Task: estimate the r2SCAN+rVV10 result for Ba₂AuAs₃ (barium gold arsenide) (Fmmm, #69).
Answer: plasma frequency ωp 2.37 eV, r.m.s. Fermi speed 4.33 ×10⁵ m/s, product of electrical resistivity ρ and carrier mean free path λ 40.7 ×10⁻¹⁶ Ω m², smallest principal plasma frequency 1.46 eV, maximum Drude plasma frequency 2.83 eV and ρλ product along the best axis 30.7 ×10⁻¹⁶ Ω m²

Task: estimate the r²SCAN result for intermetallic Mn₄Co₃ (R-3, #148).
Answer: plasma frequency ωp 2.79 eV, r.m.s. Fermi speed 2.44 ×10⁵ m/s, product of electrical resistivity ρ and carrier mean free path λ 17.9 ×10⁻¹⁶ Ω m², smallest principal plasma frequency 2.62 eV, maximum Drude plasma frequency 3.08 eV and ρλ product along the best axis 15.6 ×10⁻¹⁶ Ω m²

Q: What does r²SCAN give for Sc₃FeB₇ (scandium iron boride) (Cmcm, #63)?
A: The plasma frequency ωp is 2.12 eV, the r.m.s. Fermi speed is 2.75 ×10⁵ m/s, the product of electrical resistivity ρ and carrier mean free path λ is 33.1 ×10⁻¹⁶ Ω m², the smallest principal plasma frequency is 1.85 eV, the maximum Drude plasma frequency is 2.48 eV and the ρλ product along the best axis is 23.8 ×10⁻¹⁶ Ω m².

Task: estimate the r²SCAN result for intermetallic LaSc₂In₃ (P4/mmm, #123).
Answer: plasma frequency ωp 3.01 eV, r.m.s. Fermi speed 3.82 ×10⁵ m/s, product of electrical resistivity ρ and carrier mean free path λ 23.6 ×10⁻¹⁶ Ω m², smallest principal plasma frequency 1.84 eV, maximum Drude plasma frequency 3.45 eV and ρλ product along the best axis 18.5 ×10⁻¹⁶ Ω m²

Task: estimate the r²SCAN result for intermetallic Pd₂PtZn₂ (Cmmm, #65).
Answer: plasma frequency ωp 6.29 eV, r.m.s. Fermi speed 9.45 ×10⁵ m/s, product of electrical resistivity ρ and carrier mean free path λ 12.1 ×10⁻¹⁶ Ω m², smallest principal plasma frequency 6.22 eV, maximum Drude plasma frequency 6.44 eV and ρλ product along the best axis 11.2 ×10⁻¹⁶ Ω m²

Task: estimate the r²SCAN result for Y3Mg2In4 (C2/m).
Answer: plasma frequency ωp 3.51 eV, r.m.s. Fermi speed 4.85 ×10⁵ m/s, product of electrical resistivity ρ and carrier mean free path λ 20.5 ×10⁻¹⁶ Ω m², smallest principal plasma frequency 3.16 eV, maximum Drude plasma frequency 3.99 eV and ρλ product along the best axis 16.4 ×10⁻¹⁶ Ω m²

Q: What does r²SCAN give for intermetallic Hf₅Zr₅Sn₆ (Amm2, #38)?
A: The plasma frequency ωp is 2.62 eV, the r.m.s. Fermi speed is 3.61 ×10⁵ m/s, the product of electrical resistivity ρ and carrier mean free path λ is 27.0 ×10⁻¹⁶ Ω m², the smallest principal plasma frequency is 2.18 eV, the maximum Drude plasma frequency is 3.28 eV and the ρλ product along the best axis is 17.7 ×10⁻¹⁶ Ω m².

Q: What does r2SCAN+rVV10 give for La₄CTe₂S (P2/m, #10)?
A: The plasma frequency ωp is 2.38 eV, the r.m.s. Fermi speed is 3.98 ×10⁵ m/s, the product of electrical resistivity ρ and carrier mean free path λ is 37.8 ×10⁻¹⁶ Ω m², the smallest principal plasma frequency is 1.64 eV, the maximum Drude plasma frequency is 2.89 eV and the ρλ product along the best axis is 25.5 ×10⁻¹⁶ Ω m².

Task: estimate the r²SCAN result for intermetallic Zr₃Rh₂In₃ (P-62m, #189).
Answer: plasma frequency ωp 3.51 eV, r.m.s. Fermi speed 5.15 ×10⁵ m/s, product of electrical resistivity ρ and carrier mean free path λ 21.5 ×10⁻¹⁶ Ω m², smallest principal plasma frequency 2.51 eV, maximum Drude plasma frequency 4.92 eV and ρλ product along the best axis 12.1 ×10⁻¹⁶ Ω m²

Task: estimate the r²SCAN result for intermetallic CaTiPt (P4/nmm, #129).
Answer: plasma frequency ωp 3.44 eV, r.m.s. Fermi speed 3.63 ×10⁵ m/s, product of electrical resistivity ρ and carrier mean free path λ 16.2 ×10⁻¹⁶ Ω m², smallest principal plasma frequency 1.99 eV, maximum Drude plasma frequency 3.98 eV and ρλ product along the best axis 12.0 ×10⁻¹⁶ Ω m²

Q: What does r²SCAN give for Nb2Ru5SiB2 (P4/mbm)?
A: The plasma frequency ωp is 3.44 eV, the r.m.s. Fermi speed is 4.28 ×10⁵ m/s, the product of electrical resistivity ρ and carrier mean free path λ is 18.8 ×10⁻¹⁶ Ω m², the smallest principal plasma frequency is 1.76 eV, the maximum Drude plasma frequency is 5.41 eV and the ρλ product along the best axis is 8.07 ×10⁻¹⁶ Ω m².

Q: What does r²SCAN give for intermetallic SmCo₂In (Pmma, #51)?
A: The plasma frequency ωp is 2.45 eV, the r.m.s. Fermi speed is 2.67 ×10⁵ m/s, the product of electrical resistivity ρ and carrier mean free path λ is 24.0 ×10⁻¹⁶ Ω m², the smallest principal plasma frequency is 1.89 eV, the maximum Drude plasma frequency is 2.93 eV and the ρλ product along the best axis is 18.3 ×10⁻¹⁶ Ω m².

Q: What does r²SCAN give for Na2Pd6P (Fm-3m)?
A: The plasma frequency ωp is 3.55 eV, the r.m.s. Fermi speed is 5.55 ×10⁵ m/s and the product of electrical resistivity ρ and carrier mean free path λ is 22.3 ×10⁻¹⁶ Ω m².

Q: What does r²SCAN give for HfZn₂Si (hafnium zinc silicide) (P4/mmm, #123)?
A: The plasma frequency ωp is 6.23 eV, the r.m.s. Fermi speed is 8.98 ×10⁵ m/s, the product of electrical resistivity ρ and carrier mean free path λ is 12.5 ×10⁻¹⁶ Ω m², the smallest principal plasma frequency is 5.56 eV, the maximum Drude plasma frequency is 6.54 eV and the ρλ product along the best axis is 11.4 ×10⁻¹⁶ Ω m².

Q: What does r²SCAN give for Ba3LaO4 (C2/m)?
A: The plasma frequency ωp is 3.52 eV, the r.m.s. Fermi speed is 6.46 ×10⁵ m/s, the product of electrical resistivity ρ and carrier mean free path λ is 25.9 ×10⁻¹⁶ Ω m², the smallest principal plasma frequency is 3.36 eV, the maximum Drude plasma frequency is 3.66 eV and the ρλ product along the best axis is 23.6 ×10⁻¹⁶ Ω m².

Q: What does r²SCAN give for intermetallic Ca₂Ir₃PdSn₄ (P-4m2, #115)?
A: The plasma frequency ωp is 3.66 eV, the r.m.s. Fermi speed is 3.99 ×10⁵ m/s, the product of electrical resistivity ρ and carrier mean free path λ is 15.9 ×10⁻¹⁶ Ω m², the smallest principal plasma frequency is 2.30 eV, the maximum Drude plasma frequency is 4.18 eV and the ρλ product along the best axis is 12.5 ×10⁻¹⁶ Ω m².

Q: What does r²SCAN give for Ti2RuPd (P4/mmm)?
A: The plasma frequency ωp is 5.17 eV, the r.m.s. Fermi speed is 4.05 ×10⁵ m/s, the product of electrical resistivity ρ and carrier mean free path λ is 7.75 ×10⁻¹⁶ Ω m², the smallest principal plasma frequency is 5.02 eV, the maximum Drude plasma frequency is 5.25 eV and the ρλ product along the best axis is 7.25 ×10⁻¹⁶ Ω m².

Q: What does r²SCAN give for intermetallic Nb₅Ru₆In (P2/m, #10)?
A: The plasma frequency ωp is 3.02 eV, the r.m.s. Fermi speed is 2.58 ×10⁵ m/s, the product of electrical resistivity ρ and carrier mean free path λ is 15.3 ×10⁻¹⁶ Ω m², the smallest principal plasma frequency is 2.38 eV, the maximum Drude plasma frequency is 3.82 eV and the ρλ product along the best axis is 9.92 ×10⁻¹⁶ Ω m².

Q: What does r²SCAN give for intermetallic Y₆AuZn₂ (Immm, #71)?
A: The plasma frequency ωp is 1.57 eV, the r.m.s. Fermi speed is 1.69 ×10⁵ m/s, the product of electrical resistivity ρ and carrier mean free path λ is 36.8 ×10⁻¹⁶ Ω m², the smallest principal plasma frequency is 1.43 eV, the maximum Drude plasma frequency is 1.77 eV and the ρλ product along the best axis is 30.5 ×10⁻¹⁶ Ω m².

Task: estimate the r²SCAN result for intermetallic Co₆Ni₅Ir (Cmmm, #65).
Answer: plasma frequency ωp 5.50 eV, r.m.s. Fermi speed 4.05 ×10⁵ m/s, product of electrical resistivity ρ and carrier mean free path λ 8.65 ×10⁻¹⁶ Ω m², smallest principal plasma frequency 5.34 eV, maximum Drude plasma frequency 5.62 eV and ρλ product along the best axis 8.18 ×10⁻¹⁶ Ω m²

Q: What does r²SCAN give for intermetallic MgMn₄Rh₅ (P4/mmm, #123)?
A: The plasma frequency ωp is 4.18 eV, the r.m.s. Fermi speed is 3.73 ×10⁵ m/s, the product of electrical resistivity ρ and carrier mean free path λ is 12.6 ×10⁻¹⁶ Ω m², the smallest principal plasma frequency is 1.70 eV, the maximum Drude plasma frequency is 4.97 eV and the ρλ product along the best axis is 8.91 ×10⁻¹⁶ Ω m².

Q: What does r²SCAN give for Hf₄W₂Al₃C₃ (hafnium tungsten aluminum carbide) (C2/c, #15)?
A: The plasma frequency ωp is 2.67 eV, the r.m.s. Fermi speed is 3.79 ×10⁵ m/s, the product of electrical resistivity ρ and carrier mean free path λ is 28.4 ×10⁻¹⁶ Ω m², the smallest principal plasma frequency is 1.89 eV, the maximum Drude plasma frequency is 3.24 eV and the ρλ product along the best axis is 20.1 ×10⁻¹⁶ Ω m².

Task: estimate the r²SCAN result for intermetallic La₃Co₂Ni₄ (C2/m, #12).
Answer: plasma frequency ωp 1.86 eV, r.m.s. Fermi speed 2.32 ×10⁵ m/s, product of electrical resistivity ρ and carrier mean free path λ 35.8 ×10⁻¹⁶ Ω m², smallest principal plasma frequency 1.08 eV, maximum Drude plasma frequency 2.23 eV and ρλ product along the best axis 24.7 ×10⁻¹⁶ Ω m²

Q: What does r²SCAN give for PdPtGe₂ (palladium platinum germanide) (Pmn2₁, #31)?
A: The plasma frequency ωp is 4.67 eV, the r.m.s. Fermi speed is 7.36 ×10⁵ m/s, the product of electrical resistivity ρ and carrier mean free path λ is 17.3 ×10⁻¹⁶ Ω m², the smallest principal plasma frequency is 4.45 eV, the maximum Drude plasma frequency is 4.91 eV and the ρλ product along the best axis is 16.1 ×10⁻¹⁶ Ω m².

Q: What does r²SCAN give for intermetallic Ru₂WAl (P4/mmm, #123)?
A: The plasma frequency ωp is 5.67 eV, the r.m.s. Fermi speed is 5.75 ×10⁵ m/s, the product of electrical resistivity ρ and carrier mean free path λ is 9.50 ×10⁻¹⁶ Ω m², the smallest principal plasma frequency is 2.71 eV, the maximum Drude plasma frequency is 6.68 eV and the ρλ product along the best axis is 6.80 ×10⁻¹⁶ Ω m².

Task: estimate the r²SCAN result for Ca2MgPd2 (P4/mbm).
Answer: plasma frequency ωp 4.54 eV, r.m.s. Fermi speed 6.61 ×10⁵ m/s, product of electrical resistivity ρ and carrier mean free path λ 16.4 ×10⁻¹⁶ Ω m², smallest principal plasma frequency 3.74 eV, maximum Drude plasma frequency 4.90 eV and ρλ product along the best axis 14.0 ×10⁻¹⁶ Ω m²

Q: What does r²SCAN give for intermetallic LaMg₄Zn₈ (I4/mmm, #139)?
A: The plasma frequency ωp is 5.00 eV, the r.m.s. Fermi speed is 8.50 ×10⁵ m/s, the product of electrical resistivity ρ and carrier mean free path λ is 18.1 ×10⁻¹⁶ Ω m², the smallest principal plasma frequency is 4.27 eV, the maximum Drude plasma frequency is 6.20 eV and the ρλ product along the best axis is 12.3 ×10⁻¹⁶ Ω m².

Task: estimate the r²SCAN result for LaNiRhSb₂ (lanthanum nickel rhodium antimonide) (P4/nmm, #129).
Answer: plasma frequency ωp 3.07 eV, r.m.s. Fermi speed 4.67 ×10⁵ m/s, product of electrical resistivity ρ and carrier mean free path λ 26.8 ×10⁻¹⁶ Ω m², smallest principal plasma frequency 2.38 eV, maximum Drude plasma frequency 3.37 eV and ρλ product along the best axis 21.7 ×10⁻¹⁶ Ω m²

Q: What does r²SCAN give for Sc₂Ni₆Si (scandium nickel silicide) (P-3m1, #164)?
A: The plasma frequency ωp is 3.62 eV, the r.m.s. Fermi speed is 3.67 ×10⁵ m/s, the product of electrical resistivity ρ and carrier mean free path λ is 15.0 ×10⁻¹⁶ Ω m², the smallest principal plasma frequency is 2.94 eV, the maximum Drude plasma frequency is 4.70 eV and the ρλ product along the best axis is 9.53 ×10⁻¹⁶ Ω m².

Q: What does r²SCAN give for Zr2Sb (I4/mmm)?
A: The plasma frequency ωp is 3.62 eV, the r.m.s. Fermi speed is 4.27 ×10⁵ m/s, the product of electrical resistivity ρ and carrier mean free path λ is 17.4 ×10⁻¹⁶ Ω m², the smallest principal plasma frequency is 2.50 eV, the maximum Drude plasma frequency is 4.07 eV and the ρλ product along the best axis is 14.3 ×10⁻¹⁶ Ω m².

Task: estimate the r²SCAN result for Sc₃GaN (scandium gallium nitride) (Cmcm, #63).
Answer: plasma frequency ωp 2.47 eV, r.m.s. Fermi speed 2.91 ×10⁵ m/s, product of electrical resistivity ρ and carrier mean free path λ 31.2 ×10⁻¹⁶ Ω m², smallest principal plasma frequency 0.71 eV, maximum Drude plasma frequency 4.08 eV and ρλ product along the best axis 13.1 ×10⁻¹⁶ Ω m²

Q: What does r²SCAN give for TiCoRuSi (titanium cobalt ruthenium silicide) (F-43m, #216)?
A: The plasma frequency ωp is 3.00 eV, the r.m.s. Fermi speed is 3.68 ×10⁵ m/s and the product of electrical resistivity ρ and carrier mean free path λ is 20.5 ×10⁻¹⁶ Ω m².